crystal & symmetry & functional & in-plane me* [mₑ] & electron effective mass mn* (density of states) [mₑ] & conduction band effective density of states Nc at 300 K [cm⁻³] & energy separation between the two lowest conduction bands [eV] & valence-band hole effective mass [mₑ] & hole eff. mass (in-plane) [mₑ] \\
\hline
HfPoSe4 & P2/m & r²SCAN+rVV10 & 0.30 & 0.92 & 2.2e+19 & 0.11 & 0.62 & 0.94 \\